Task: estimate the DFT-r2SCAN result for HoAlB<sub>4</sub> [P6/mmm].
Answer: plasma energy ħω_p (r2SCAN) 5.62 eV, line resistivity at 8 nm linewidth and 300 K (square cross-section, r2SCAN) 18.9 μΩ-cm, phonon-limited resistivity at 77 K from the Ziman formula (r2SCAN) 1.33 μΩ-cm, Drude relaxation time at 300 K (r2SCAN) 12.0 fs, phonon-limited temperature coefficient of resistivity α (300 K) 0.463 % per K and maximum-to-minimum directional resistivity ratio from the r²SCAN functional 1.78